Calculations on trigonal InGa7P8 [P3m1, No. 156] with PET-OMat-S (machine-learned potential) yield a unit cell volume of 344.9 Å³, a number of atoms in the cell of 16 and a volume per atom of 21.56 Å³.
With r2SCAN meta-GGA, we obtain for SrMg2La [P4/mmm] a unit cell volume (Z = 1) of 136.5 Å³ and a volume per atom of 34.12 Å³.
With r2SCAN meta-GGA, we obtain for Hf3TiRh4Si4 [P-1] a conventional cell volume (24 atoms) of 367.6 Å³.
With HSE06 hybrid DFT, we obtain for cubic AuZnGe [F-43m, No. 216] a volume of the conventional unit cell (12 atoms) of 227.1 Å³ and a volume per atom of 18.93 Å³.
Calculations on TlNbOBr4 [C2] with rev-vdW-DF2 yield a unit cell volume of 384.6 Å³, a number of formula units Z of 2 and a volume per atom of 27.47 Å³.
With PET-MAD-S 1.6 (machine-learned potential), we obtain for tetragonal SrAl4 [I4/mmm, No. 139] a cell volume V of 221.9 Å³, a number of formula units Z of 2 and a volume per atom of 22.19 Å³.
With r2SCAN meta-GGA, we obtain for hexagonal TiTa4C4As [P6_3/mmc, No. 194] a unit cell volume of 241.8 Å³ and a number of formula units Z of 2.
With PET-OMAD-S (machine-learned potential), we obtain for TeSe [P4/mmm] a volume of the conventional unit cell (2 atoms) of 52.48 Å³ and a volume per atom of 26.24 Å³.
Calculations on orthorhombic HoMnGe [Pnma, No. 62] with GGA-PBE yield a unit cell volume of 229.0 Å³ and a number of formula units Z of 4.
Calculations on La6TbTe8 [Fm-3m] with r2SCAN meta-GGA yield a cell volume (60 atoms) of 2156 Å³ and a volume per atom of 35.94 Å³.
Calculations on orthorhombic YRe2SiC [Cmcm, No. 63] with PW91 yield a unit-cell volume (Z = 4) of 315.9 Å³.
Calculations on beta-yttrium trialuminide [R-3m, No. 166] with mBEEF yield a volume of the conventional unit cell (hexagonal axes, Z = 9) of 696.5 Å³.
Calculations on tetragonal MgAl2ZrO6 [P4/mmm, No. 123] with GGA-PBEsol yield a unit-cell volume of 95.03 Å³, a number of atoms in the cell of 10 and a volume per atom of 9.503 Å³.
Calculations on monoclinic La2AgTe4 [P2_1/m, No. 11] with r2SCAN+rVV10 yield a volume of the unit cell of 438.3 Å³ and a number of atoms in the cell of 14.
With GGA-PBEsol, we obtain for triclinic Cu2HgBrCl2I [P1, No. 1] a unit cell volume (7 atoms) of 185.5 Å³.
With r2SCAN meta-GGA, we obtain for BaSrI3 [Cmc21] a conventional cell volume of 1755 Å³ and a number of atoms in the cell of 40.